Compound	Space group	Method	Result
tetragonal intermetallic MoCu4	I4/m	EAM (force field)	conventional cell volume (10 atoms) 126.9 Å³
orthorhombic Al2 As2 Te1 Zn1	Cmc2_1	r²SCAN	conventional cell volume 592.8 Å³; number of formula units Z 4
tetragonal Al3 As1 P2	P-4m2	PET-OMat-S (machine-learned potential)	conventional cell volume (Z = 2) 260.7 Å³
RbAuF2	Pa-3	r²SCAN	conventional cell volume (16 atoms) 360.0 Å³
Tl3VS4	I-43m	SCAN	conventional cell volume (Z = 2) 433.0 Å³
hexagonal intermetallic Ni3In2Ga	P6/mmm	r²SCAN	conventional cell volume (6 atoms) 96.48 Å³
tetragonal intermetallic Hf5Ru6Ga2	I4/mmm	r²SCAN	conventional cell volume 420.9 Å³; number of atoms in the cell 26
orthorhombic intermetallic La3Ir2Zn3	Cmcm	r2SCAN+rVV10	conventional cell volume (32 atoms) 714.6 Å³
cubic indium aluminum arsenide In7AlAs8	F-43m	HSE06+D3	conventional cell volume 1702 Å³; number of formula units Z 4
tetragonal cesium fluoride CsF2	I4/mmm	r2SCAN+SOC	conventional cell volume 126.3 Å³; number of atoms in the cell 6
SmAg2In	Fm-3m	r²SCAN	conventional cell volume 346.4 Å³; number of atoms in the cell 16; volume per atom 21.65 Å³
AuAgZnIn	F-43m	r2SCAN+SOC	conventional cell volume 281.5 Å³; number of atoms in the cell 16; volume per atom 17.59 Å³
triclinic Mg1 Pb3 S1 Se1 Te2	P1	GGA-PBEsol	conventional cell volume 224.4 Å³; number of formula units Z 1
monoclinic intermetallic In4Bi3	P2_1/m	r2SCAN+rVV10	conventional cell volume 404.9 Å³; number of atoms in the cell 14; volume per atom 28.92 Å³
orthorhombic calcium gallium nitride Ca5Ga2N4	Cmce	r²SCAN	conventional cell volume (Z = 4) 767.4 Å³
rhombohedral strontium ruthenium oxide Sr4RuO6	R-3c	r²SCAN	conventional cell volume (hexagonal axes, 66 atoms) 976.1 Å³
orthorhombic Ca3 N8 Sr1 Ti3 V1	Pmm2	r²SCAN	conventional cell volume (16 atoms) 216.0 Å³
tetragonal H1 Li1 O1	P4/nmm	r2SCAN+rVV10	conventional cell volume (Z = 2) 51.00 Å³
tetragonal thallium indium tantalum telluride Tl2InTaTe4	I-42m	r2SCAN+rVV10	conventional cell volume (16 atoms) 561.4 Å³
tetragonal intermetallic La2YSn	P4/mmm	r²SCAN	conventional cell volume 122.7 Å³; number of formula units Z 1
hexagonal intermetallic BaMg2	P6_3/mmc	r2SCAN+rVV10	conventional cell volume 400.7 Å³; number of atoms in the cell 12
CsVOBr4	C2	r²SCAN	conventional cell volume (Z = 2) 450.8 Å³
MoRu	Pm-3m	r²SCAN	conventional cell volume 29.87 Å³; number of formula units Z 1
rhombohedral barium palladium germanide BaPd2Ge	R-3m	GGA-PBEsol	conventional cell volume (hexagonal axes) 273.9 Å³; number of formula units Z 3
rhombohedral intermetallic Ca3Pt8Hg	R3m	r2SCAN+rVV10	conventional cell volume (hexagonal axes) 654.8 Å³; number of atoms in the cell 36
tetragonal Ge1 S1 U1	P4/nmm	rVV10	conventional cell volume 125.2 Å³; number of atoms in the cell 6; volume per atom 20.87 Å³
NbMo2	I4/mmm	GGA-PBE	conventional cell volume (Z = 2) 98.60 Å³
HgZn6Se7	R3m	GGA-PBEsol	conventional cell volume (hexagonal axes, Z = 3) 977.4 Å³
rhombohedral KNbO3	-	DFT-LDA	conventional cell volume (hexagonal axes) 186.2 Å³; number of atoms in the cell 15; volume per atom 12.42 Å³
orthorhombic intermetallic CaAg2Au10	Fmmm	r²SCAN	conventional cell volume (52 atoms) 992.7 Å³; volume per atom 19.09 Å³
tetragonal Mn2 Pt2 Sb1 Te1	P-4m2	r²SCAN	conventional cell volume (Z = 1) 123.0 Å³
hexagonal iron silicide FeSi	P6_3/mmc	GGA-PBEsol	conventional cell volume (4 atoms) 59.65 Å³; volume per atom 14.91 Å³